Calculated properties

Compound; Symmetry; Method; Highest magnetic moment on any atom [μB]; Saturation magnetization [T]; Magnitude of the spin polarisation of the Fermi-level density of states [%]; Energy gain of the FM state over the most stable alternative spin configuration [meV per magnetic atom]
hexagonal Zr5CuIn3; P-62m; r²SCAN; 0.26; 0.00; 0.00; -12